Calculated properties

Ru3LuB2 (space group P6/mmm); r2SCAN; bulk modulus 244 GPa
Al5Co6Fe (space group Cmmm); r2SCAN; elastic constant (C11) 369 GPa; elastic constant (C12) 41.5 GPa; elastic constant (C13) 118 GPa; elastic constant (C22) 367 GPa; elastic constant (C23) 117 GPa; elastic constant (C33) 336 GPa
CsTcP2O8 (space group R-3); r2SCAN; volume 16 Å³/atom
Dy2GeI2 (space group P-3m1); r2SCAN+rVV10 shifted to the HSE06 gap; refractive index at long wavelengths 3.40; electronic permittivity 11.5; refractive index at 589 nm 2.64; birefringence at long wavelengths 0.865; birefringence at 589 nm 0.773; onset of direct absorption at 1 per μm 0.89 eV
Rb2ClF6 (space group I4/mmm); r2SCAN shifted to the HSE06 gap; calculated onset above band gap 0.01 eV; onset of direct absorption at 10 per μm 2.27 eV; direct absorption at 589 nm 2.4 per μm
GaLa5Se8 (space group I-4); r2SCAN+rVV10; elastic constant (C11) 117 GPa; elastic constant (C12) 31.3 GPa; elastic constant (C13) 36.6 GPa; elastic constant (C33) 123 GPa; elastic constant (C44) 24.8 GPa; elastic constant (C66) 22.9 GPa
copper germanium selenide (Cu2GeSe3) (space group Cc), mobile electrons; r2SCAN + spin-orbit coupling (remark: The undoped crystal's own electrons and holes change the coefficient by 10 μV/K or more up to 10¹⁸ per cm³ at 300 K, up to 10²⁰ at 600 K and up to 10²⁰ at 900 K, and the second set's often at heavier doping and lower temperature too. Those values hang on the gap, and on giving electrons and holes the same relaxation time. r2SCAN usually makes a gap too narrow. HSE06 gives these bands a gap of 0.42 eV); Seebeck coefficient at 300 K (doping 1e+18 per cm³) -84 μV/K; Seebeck coefficient at 300 K (doping 1e+19 per cm³) -139 μV/K; Seebeck coefficient at 300 K (doping 1e+20 per cm³) -86 μV/K; Seebeck coefficient at 300 K (doping 1e+21 per cm³) -35 μV/K
Pb2Ga2Ba3 (space group Immm); r2SCAN; formation energy -0.7 eV/atom
ZrNiAl3 (space group P21/m); r2SCAN; electrons per atom (filled shells, Zr 4d) 3.2; band centre from the Fermi level (filled shells, Zr 4d) -1.91 eV; electrons per atom (filled shells, Ni 3d) 8.9; band centre from the Fermi level (filled shells, Ni 3d) -2.56 eV; electrons per atom (filled shells, Al 3p) 2.3; band centre from the Fermi level (filled shells, Al 3p) -3.63 eV
PrRu2Al10 (space group Cmcm); r2SCAN; reflectance (450 nm) 57 %; reflectance (550 nm) 59 %; reflectance (633 nm) 58 %; reflectance (650 nm) 58 %
Pt2RhFe (space group Cmmm); r2SCAN; resistivity times mean free path along worst axis 8.32 ×10⁻¹⁶ Ω m²; spin polarisation of current 18 %
CuPdMgLa (space group R3m); r2SCAN; interband ε2 (3 eV) 10; interband ε2 (5 eV) 6.0